InPtMg (space group F-43m, No. 216)
functional: r2SCAN
total solar absorptance of a smooth, flat surface: 24 %
−Re(ε)/Im(ε) at a wavelength of 633 nm: 2.26
reflectance R at λ = 633 nm: 83 %
luminous transmittance in daylight (10 nm film): 42 %